Simulation summary

r2SCAN predicts that CaZnSb2 (I4/mmm) (remark: without LO-TO splitting) has a highest phonon wavenumber at q = 0 (without LO–TO splitting) of 197 1/cm. r2SCAN predicts that Bi₇LaO₂₄Ti₆ (#1) has an atomic volume of 12.9 A^3/atom.